Computed values

r²SCAN+U gives Mn2GaCrO6 (P1) a paramagnetic Curie temperature θ_p of 63 K.

DFT (PBEsol) gives PbNa2GeTeSe3 (Cm, No. 8) a longitudinal sound speed in the polycrystalline material of 2.564 km s⁻¹, a polycrystalline transverse sound velocity of 1.084 km s⁻¹ and an elastic-constant Debye temperature T_D of 123.3 K.

DFT (r2SCAN) predicts that ZnS(001) contacted by Pb has a specific interfacial energy of 0.492 J m-2.

DFT (r2SCAN) gives Ba2SrUO6 (barium strontium uranium oxide) (P21/c, No. 14) an unsigned quadrupole coupling constant (QCC) of Sr of 12.5 MHz, a highest zero-field quadrupole resonance frequency of the Sr nuclei of 2.07 MHz, a principal EFG component V_zz at the U site of 9.19 ×10²¹ V/m² and an asymmetry parameter of the electric field gradient at U of 0.76.

hybrid DFT (HSE06) gives MgCd4O5 (magnesium cadmium oxide) (I-4, No. 82) an ε_inf of 4.14, an optical index n of 2.03, an optical birefringence of 0.002, a reflectance in the transparent region below the gap of 0.116 and an α_e of 18.6 Å³ per formula unit.

DFT (r2SCAN) gives LaPdSbO6 (P312) an effective mass of conduction electrons within the a–b plane of 1.8 m_0 and a conduction-band effective mass along c of 7.5 m_0.

r²SCAN+U predicts that alpha-VSr2O4 (I4/mmm, No. 139) has a maximum integrated spin magnetization within an atomic sphere of 0.77 μ_B.

hybrid DFT (HSE06) gives BiS (bismuth sulfide) (P-3m1, No. 164) a calculated energy gap of 0.00 eV.

DFT (r2SCAN) gives BaCu2CrS4 (I222) a mean Ba Bader volume of 27.1 Å^3, a mean Cu Bader volume of 15.9 Å^3, a mean Cr Bader volume of 10.5 Å^3 and a mean S Bader volume of 27.6 Å^3.

r²SCANh gives ordered Hg0.125Cd1.875BeO3 (P1, No. 1) a magnetic moment per atom of 0.00 Bohr magnetons per atom.

DFT (r2SCAN) predicts that Na4IrO5 (sodium iridium oxide) (P-1, No. 2) has an effective mass of electrons of 21.00 m_0.

DFT (r2SCAN) gives intermetallic WMnCoIr (Pmmm, No. 47) a heat of formation of -0.10 eV/atom.

DFT (r2SCAN) gives CaZrAs2 (calcium zirconium arsenide) (R3m, No. 160) a principal EFG component V_zz at the Ca site of -2.07 ×10²¹ V/m², an asymmetry parameter of the electric field gradient at Ca of 0.00, an unsigned quadrupole coupling constant (QCC) of Ca of 2.04 MHz, a highest zero-field quadrupole resonance frequency of the Ca nuclei of 0.437 MHz, a principal EFG component V_zz at the Zr site of -2.90 ×10²¹ V/m² and an asymmetry parameter of the electric field gradient at Zr of 0.00.

r²SCAN+rVV10 predicts that YScBiSe (yttrium scandium bismuth selenide) (R3m, No. 160) has a principal EFG component V_zz at the Y site of -1.62 ×10²¹ V/m², an asymmetry parameter of the electric field gradient at Y of 0.00, a principal EFG component V_zz at the Sc site of -0.72 ×10²¹ V/m², an asymmetry parameter of the electric field gradient at Sc of 0.00, an unsigned quadrupole coupling constant (QCC) of Sc of 3.81 MHz and a highest zero-field quadrupole resonance frequency of the Sc nuclei of 0.815 MHz.

r²SCAN+U gives CaMoB2O6 (C2/c, No. 15) an elastic stiffness C11 of 152 GPa, an elastic stiffness C12 of 130 GPa, an elastic stiffness C13 of 95.1 GPa, an elastic stiffness C22 of 242 GPa, an elastic stiffness C23 of 69.3 GPa and an elastic stiffness C33 of 181 GPa.

r²SCAN+rVV10 predicts that GaCO3F (P21/c, No. 14) has a heat of formation of -1.92 eV/atom.

DFT (r2SCAN) gives Zr3SiO (Cmcm) a resistivity × MFP, worst axis of 54.2 ×10⁻¹⁶ Ω m².

DFT (r2SCAN) predicts that Mg3PtIn (C2/m) has a Pt-5d N(E_F) per eV per Pt atom of 0.11, an In-5s N(E_F) per eV per In atom of 0.047 and an In-5p N(E_F) per eV per In atom of 0.45.

DFT (PBEsol) predicts that ordered Mg0.25Zn0.75S0.75Se0.25 (Cm, No. 8) has an elastic-constant Debye temperature T_D of 313.7 K.

hybrid DFT (HSE06) predicts that intermetallic CoCuAuNi2 (P4mm, No. 99) ((001) in-plane biaxial strain of +1.6%) (remark: doubtful) has a V/N of 13.3 A^3/atom.

r²SCAN+rVV10 predicts that TlAsH2Cl8 (P-1, No. 2) has a principal EFG component V_zz at the Tl site of -13.7 ×10²¹ V/m², an asymmetry parameter of the electric field gradient at Tl of 0.58, a principal EFG component V_zz at the As site of 4.80 ×10²¹ V/m², an asymmetry parameter of the electric field gradient at As of 0.42, an unsigned quadrupole coupling constant (QCC) of As of 36.1 MHz and a highest zero-field quadrupole resonance frequency of the As nuclei of 18.6 MHz.

HISS gives niggliite (SnPt) a minimum optical phonon frequency ω_min at the Γ point (imaginary modes negative) of 82.13 cm-1.

DFT (r2SCAN) gives intermetallic Ca2Rh (C2/m, No. 12) a heat of formation of -0.31 eV/atom.

r²SCAN with spin–orbit coupling gives intermetallic Hf2ZrCo3 (Cmmm, No. 65) a local orbital moment on Hf for spin quantisation along the c axis of -0.010 μ_B.